Computed values

Task: estimate the r²SCAN+rVV10 result for monoclinic PbTcI<sub>6</sub> in C2/m, No. 12.
Answer: Néel temperature 35 K, T<sub>MFA</sub> 49 K, Curie-Weiss temperature θ<sub>CW</sub> -49 K, spin wave (SW) bandwidth W<sub>SW</sub> 8.5 meV, spin-wave velocity along the fastest direction 6.1 km s⁻¹ and minimum spin-wave velocity 3.9 km s⁻¹

Task: estimate the DFT-r2SCAN result for rhombohedral MgRh<sub>2</sub>IrO<sub>6</sub> in R3, No. 146.
Answer: Néel temperature 46 K, T<sub>MFA</sub> 62 K, Curie-Weiss temperature θ<sub>CW</sub> -50 K, spin wave (SW) bandwidth W<sub>SW</sub> 34 meV, spin-wave velocity along the fastest direction 20 km s⁻¹ and minimum spin-wave velocity 11 km s⁻¹